Calculated properties

At the derived from diffusion Monte Carlo on cohesion (with LDA's fixed nodes) and from the RPA on formation and cohesion (on r2SCAN's orbitals) level, AlAsF6 in R-3 shows a RPA underestimation of the cohesive energy of 0.22 eV per atom.
According to derived from diffusion Monte Carlo on cohesion (with LDA's fixed nodes) and from the RPA on formation and cohesion (on r2SCAN's orbitals), Mg2BaP2 in P-3m1 has a RPA underestimation of the cohesive energy of 0.07 eV per atom.